Computed values

formula; symmetry; system; functional; result
Mg2BO3F(210) slab; No. 62; outermost layer O2F, subsurface O; DFT (r2SCAN); "E_SS − E_V (filled surface states) 0.26 eV; E_CBM − E_SS (lowest unoccupied surface state) 0.45 eV; isotropic part of the surface stress tensor (positive for tension) 1.3 N/m"
scheelite-type potassium pertechnetate(110) slab; -; outermost layer O, subsurface O; DFT (r2SCAN); "E_SS − E_V (filled surface states) 0.23 eV; isotropic part of the surface stress tensor (positive for tension) 0.2 N/m"
ilmenite-type VCuO3(10-11) slab; No. 148; outermost layer O, subsurface Cu; DFT (r2SCAN); "E_SS − E_V (filled surface states) 0.12 eV; isotropic part of the surface stress tensor (positive for tension) -0.2 N/m"
barium titanium oxide (Ba3Ti2O7); No. 139; (100) slab, outermost layer Ba3Ti2O7, subsurface Ba3Ti2O7; DFT (r2SCAN); "E_SS − E_V (filled surface states) 1.05 eV; isotropic part of the surface stress tensor (positive for tension) 2.0 N/m"
barium thiocyanate(11-1) slab; No. 15; outermost layer S, subsurface C; DFT (r2SCAN); "E_SS − E_V (filled surface states) 0.21 eV; isotropic part of the surface stress tensor (positive for tension) 0.2 N/m"
orthorhombic lithium titanyl phosphate(100) slab; -; outermost layer O, subsurface O, Ti, O2P and O; DFT (r2SCAN); "E_SS − E_V (filled surface states) 1.63 eV; isotropic part of the surface stress tensor (positive for tension) 1.1 N/m"
yttrium gallium sulfide (Y3GaS6); No. 36; (110) slab, outermost layer S, subsurface Y, S and S; DFT (r2SCAN); "E_SS − E_V (filled surface states) 0.88 eV; isotropic part of the surface stress tensor (positive for tension) 0.4 N/m"
FeAlF6; R-3; (11-20) surface, ending in F over F, F and FeAl; r2SCAN+U; "E_SS − E_V (filled surface states) 1.62 eV; isotropic part of the surface stress tensor (positive for tension) -0.2 N/m"
SrVO6P(010) slab; No. 14; outermost layer O, subsurface Sr, O and O; DFT (r2SCAN); "E_SS − E_V (filled surface states) 0.45 eV; isotropic part of the surface stress tensor (positive for tension) 0.4 N/m"
lanthanum aluminate(001) slab; No. 74; outermost layer half a plane of O, subsurface O; DFT (r2SCAN); "E_SS − E_V (filled surface states) 0.28 eV; isotropic part of the surface stress tensor (positive for tension) 1.6 N/m"
C8H16FeN4Na2O4S2; P21/c; (100) surface, ending in half a plane of Na over 2 H; r2SCAN+rVV10; "E_SS − E_V (filled surface states) 0.15 eV; isotropic part of the surface stress tensor (positive for tension) 0.4 N/m"
rock-salt MgS; Fm-3m; (110) surface, ending in MgS over MgS; DFT (r2SCAN); "E_SS − E_V (filled surface states) 0.46 eV; E_CBM − E_SS (lowest unoccupied surface state) 0.62 eV; isotropic part of the surface stress tensor (positive for tension) 0.9 N/m"
Pb2MgWO6; Fm-3m; (210) surface, ending in half a plane of Pb2O2 over MgWO4; DFT (r2SCAN); "E_SS − E_V (filled surface states) 0.11 eV; isotropic part of the surface stress tensor (positive for tension) 0.2 N/m"
PdSe2O6(011) slab; No. 14; outermost layer O, subsurface Se and O; DFT (r2SCAN); "E_SS − E_V (filled surface states) 0.60 eV; E_CBM − E_SS (lowest unoccupied surface state) 0.87 eV; isotropic part of the surface stress tensor (positive for tension) 0.2 N/m"
Na2PtSe2; Cmc21; (010) surface, ending in Se over Na; DFT (r2SCAN); "E_SS − E_V (filled surface states) 0.53 eV; isotropic part of the surface stress tensor (positive for tension) 0.0 N/m"
SiO2; P-1; (001) surface, ending in O over Si; DFT (r2SCAN); "E_SS − E_V (filled surface states) 3.10 eV; E_CBM − E_SS (lowest unoccupied surface state) 0.83 eV; isotropic part of the surface stress tensor (positive for tension) 0.1 N/m"
Cs3B6H12Se4Br(10-10) slab; No. 186; outermost layer half a plane of H2Br2, subsurface 2 H; DFT (r2SCAN); "E_SS − E_V (filled surface states) 0.25 eV; isotropic part of the surface stress tensor (positive for tension) 0.0 N/m"
Gd2HfO5; Cmcm; (100) surface, ending in Gd2HfO5 over Gd2HfO5; DFT (r2SCAN); "E_SS − E_V (filled surface states) 0.21 eV; E_CBM − E_SS (lowest unoccupied surface state) 0.29 eV; isotropic part of the surface stress tensor (positive for tension) 1.3 N/m"
FeCaOSe(130) slab; No. 36; outermost layer O, subsurface Fe; DFT (r2SCAN); "E_SS − E_V (filled surface states) 0.27 eV; isotropic part of the surface stress tensor (positive for tension) 0.4 N/m"
double perovskite OsInSr2O6(010) slab; -; outermost layer O, subsurface O; DFT (r2SCAN); "E_SS − E_V (filled surface states) 0.14 eV; E_CBM − E_SS (lowest unoccupied surface state) 0.62 eV; isotropic part of the surface stress tensor (positive for tension) -0.3 N/m"
MgB2C2(112) slab; No. 64; outermost layer half a plane of B4C2, subsurface C; DFT (r2SCAN); "E_SS − E_V (filled surface states) 0.41 eV; E_CBM − E_SS (lowest unoccupied surface state) 0.17 eV; isotropic part of the surface stress tensor (positive for tension) 0.3 N/m"
gallium rhodium fluoride (GaRhF6); No. 148; (10-11) slab, outermost layer half a plane of Ga, subsurface F; DFT (r2SCAN); "E_SS − E_V (filled surface states) 0.40 eV; E_CBM − E_SS (lowest unoccupied surface state) 0.48 eV; isotropic part of the surface stress tensor (positive for tension) 0.1 N/m"
BaNiS2O8(100) slab; No. 12; outermost layer O, subsurface O; r2SCAN+U; "E_SS − E_V (filled surface states) 0.30 eV; E_CBM − E_SS (lowest unoccupied surface state) 0.65 eV; isotropic part of the surface stress tensor (positive for tension) 0.8 N/m"
Li2ZnSiO4; P21/c; (010) surface, ending in LiZnO2 over SiO; DFT (r2SCAN); "E_SS − E_V (filled surface states) 0.39 eV; isotropic part of the surface stress tensor (positive for tension) -1.2 N/m"
tungsten trioxide(100) slab; No. 19; outermost layer W, subsurface O; DFT (r2SCAN); "E_SS − E_V (filled surface states) 0.14 eV; isotropic part of the surface stress tensor (positive for tension) 0.9 N/m"
cesium 5-azidotetrazolate(110) slab; No. 19; outermost layer N, subsurface N (out of CsN), 2 N (out of CN4), 2 N (out of 3 N), C, CsN, N (out of 3 N), CN2 (out of CN4), Cs (out of CsN), N and N; DFT (r2SCAN); "E_SS − E_V (filled surface states) 0.11 eV; isotropic part of the surface stress tensor (positive for tension) 0.1 N/m"
yttrium carbodiimide(01-12) slab; No. 167; outermost layer N, subsurface C; DFT (r2SCAN); "E_SS − E_V (filled surface states) 0.38 eV; isotropic part of the surface stress tensor (positive for tension) 0.0 N/m"
orthorhombic gallium ferrite(100) slab; -; outermost layer 3 O, subsurface Fe2Ga2O3; r2SCAN+U; "E_SS − E_V (filled surface states) 0.33 eV; isotropic part of the surface stress tensor (positive for tension) 1.9 N/m"
lutetium ruthenium oxide (Lu5Ru2O12); No. 12; (11-2) slab, outermost layer O, subsurface RuO4; DFT (r2SCAN); "E_SS − E_V (filled surface states) 0.20 eV; isotropic part of the surface stress tensor (positive for tension) 2.1 N/m"
barium lanthanum copper selenide (BaLaCuSe3); No. 62; (101) slab, outermost layer Cu, subsurface half a plane of Se and Se; r2SCAN+rVV10; "E_SS − E_V (filled surface states) 0.54 eV; isotropic part of the surface stress tensor (positive for tension) 0.6 N/m"
ZrSe2S(100) slab; No. 11; outermost layer Se, subsurface S; r2SCAN+rVV10; "E_SS − E_V (filled surface states) 0.18 eV; isotropic part of the surface stress tensor (positive for tension) -0.2 N/m"